formula  space group  case  method  remark  result
Cr2Rh3Ir3 intermetallic  Pm, no. 6  -  r²SCAN  -  mean Bader charge (Cr) 1.08 e; mean Bader charge (Rh) -0.22 e; mean Bader charge (Ir) -0.50 e
Y2Ag2Zn3  C2/m  -  r²SCAN  -  reflectance (450 nm) 48 %; reflectance (550 nm) 61 %; reflectance (633 nm) 67 %; reflectance (650 nm) 68 %
TiFeAl intermetallic  Cmcm, no. 63  -  r²SCAN  -  volume 14.3 Å³/atom
BaMn2F6 (barium manganese fluoride)  P-31m, no. 162  -  PET-OMat-S (machine-learned potential)  -  volume 17.4 Å³/atom
Mg3Pd4Ag intermetallic  R-3m, no. 166  -  r²SCAN  -  absorption of a small sphere in water (400 to 700 nm) 28 μm²/μm³; absorption of a small sphere in water (700 to 1350 nm) 4.8 μm²/μm³
Zr2Ir3Ga9 intermetallic  Cmcm, no. 63  -  r²SCAN  -  formation energy -0.62 eV/atom
niobium deposited on hafnium silicate  -  -  r2SCAN with HSE06 band edges  a learned potential made the glass; doubtful  hole barrier 4.769 eV
Ba2Ca intermetallic  I4/mmm, no. 139  -  r²SCAN  -  cohesive energy 2.04 eV/atom; density 2.95 g/cm³
TiTaPdAu intermetallic  P4mm, no. 99  -  r²SCAN  -  plasma frequency 4.30 eV; rms Fermi velocity 5.26 ×10⁵ m/s; resistivity times mean free path 14.3 ×10⁻¹⁶ Ω m²; lowest plasma frequency 3.21 eV; highest plasma frequency 4.76 eV; resistivity times mean free path along best axis 11.6 ×10⁻¹⁶ Ω m²
TiNbMnFe intermetallic  P4mm, no. 99  -  r2SCAN + SOC  -  orbital moments (spins along c, Ti) -0.006 μB; orbital moments (spins along c, Nb) -0.003 μB; orbital moments (spins along c, Mn) 0.003 μB; orbital moments (spins along a, Ti) -0.007 μB; orbital moments (spins along a, Nb) -0.003 μB
Zn3In2Se6 (zinc indium selenide)  R3, no. 146  selenium self-interstitial (Se_i)  HSE06  -  transition level above valence band (+1/0) 0.58 eV; transition level below conduction band (+1/0) 1.30 eV
Y5SiS4  I4/m  -  r²SCAN  -  root mean square Fermi speed 0.79 ×10⁶ m/s; coupling weighted logarithmic mean phonon energy 19 meV; coupling weighted root mean square phonon energy 23 meV; lambda times mean square phonon energy 180 meV²; phonon energy below which half of lambda lies 17 meV; highest phonon energy 42 meV
Ba2PrOsO6 (barium praseodymium osmium oxide)  Fm-3m, no. 225  -  r²SCAN  4f levels left out  energy above hull 0.0 meV/atom; density 7.39 g/cm³; net moment without 4f moments 0.00 μB per formula unit; formation energy with spin-orbit coupling -2.633 eV/atom
Al5Sb3Te3  Pmm2, no. 25  -  G₀W₀@HSE06  -  least direct gap by G0W0 from HSE06 2.10 eV; excess of the least direct gap over the band gap by G0W0 from HSE06 0.07 eV
NaCaLaH6  P3  -  r²SCAN  -  hole mass (in the ab plane) 5.7 m_e; hole mass (along c) 0.95 m_e
SbAsS3  Pnma, no. 62  (001)-oriented surface, S termination above AsS, from the bulk band edges  r2SCAN+rVV10  -  surface electron affinity 4.10 eV
rock-salt GaTe  Fm-3m  +1% uniaxial strain along [110], other dimensions held  vdW-DF3-opt1  -  density of states within about 0.2 eV of the Fermi level 0.413 states/eV per atom; mean Fermi velocity 11.12 10⁵ m/s
LaCoNiGe2 (lanthanum cobalt nickel germanide)  I-4m2, no. 119  -  r²SCAN  -  interband ε2 (0.5 eV) 31; interband ε2 (0.75 eV) 26; interband ε2 (1 eV) 18; interband ε2 (1.25 eV) 13; interband ε2 (1.5 eV) 13; interband ε2 (2 eV) 12
MgMn2(PO4)2F2  P-1  -  r2SCAN+U  -  mean Bader basin volume (Mg) 4.5 Å³; mean Bader basin volume (Mn) 7.9 Å³; mean Bader basin volume (P) 2.8 Å³; mean Bader basin volume (O) 15.2 Å³; mean Bader basin volume (F) 13.9 Å³
GaV4S8 (gallium vanadium sulfide)  F-43m, no. 216  -  PBEsol  -  formation energy -1.00 eV/atom
LiCo2F6 (lithium cobalt fluoride)  P4_2nm, no. 102  -  r2SCAN+U  -  magnetic moment 0.00 μB/atom
spinel NiFe2S4  -  -  r²SCAN  -  field gradient Vzz (Ni) -0.36 ×10²¹ V/m²; field gradient's asymmetry (Ni) 0.00; quadrupole coupling size (Ni) 1.41 MHz; highest NQR line (Ni) 0.704 MHz; field gradient Vzz (Fe) -5.95 ×10²¹ V/m²; field gradient's asymmetry (Fe) 0.26
C12H14Br2N2O4Zn  P-1, no. 2  -  r2SCAN+rVV10  -  energy above hull 327 meV/atom; cohesive energy 4.56 eV/atom; density 2.12 g/cm³
YBiCoO6 (yttrium bismuth cobalt oxide)  P-1, no. 2  -  r2SCAN+U+rVV10  -  formation energy -1.75 eV/atom